Calculated properties

Q: What does r2SCAN meta-GGA give for B6Lu2Os (Pbam, no. 55)?
A: The B–B nearest-neighbor distance is 1.72 Å, the nearest-neighbour bond length d(Os–B) is 2.31 Å and the nearest-neighbour bond length d(Lu–B) is 2.54 Å.

Task: estimate the PBEsol+DMFT result for O1-nickel(IV) oxide (uniaxial strain ∥ [1-100]: +1.6%).
Answer: largest paramagnetic-state d-shell local moment at long times 0.036 Bohr magnetons and largest equal-time local magnetic moment of any d shell 1.194 Bohr magnetons

Task: estimate the HSE06+SOC result for p-type carriers in 3R beta-copper thiocyanate (R3m, no. 160).
Answer: thermoelectric power at 300 K and a carrier density of 1e+18 cm⁻³ 540 μV/K, thermoelectric power at 300 K and a carrier density of 1e+19 cm⁻³ 344 μV/K, thermoelectric power at 300 K and a carrier density of 1e+20 cm⁻³ 163 μV/K and thermoelectric power at 300 K and a carrier density of 1e+21 cm⁻³ 44 μV/K

Q: What does r2SCAN meta-GGA give for Cu5PtZn4 (C2/m, no. 12)?
A: The unscreened plasma energy of the conduction electrons is 7.10 eV, the lowest bare plasma energy over all polarisations is 6.76 eV, the position of the lowest plasmon resonance is 11.88 eV, the plasmonic figure of merit −ε′/ε″ at 633 nm is 1.6, the solar absorptance αs (opaque) is 23 % and the visible light transmittance of a 10 nm film is 39 %.